formula & symmetry & theory & result \\
\hline
ReAgLi2Cl8 & P2/m & r²SCAN+rVV10 & principal EFG component V_zz at the Re site -4.53 ×10²¹ V/m²; η of the EFG at Re 0.22; unsigned quadrupole coupling constant (QCC) of Re 213 MHz; highest pure quadrupole resonance frequency of rhenium 63.2 MHz \\
NpMgEu2O6 & C2/m & r²SCAN+U & principal EFG component V_zz at the Mg site 1.87 ×10²¹ V/m²; η of the EFG at Mg 0.24; unsigned quadrupole coupling constant (QCC) of Mg 9.01 MHz; highest pure quadrupole resonance frequency of magnesium 2.67 MHz \\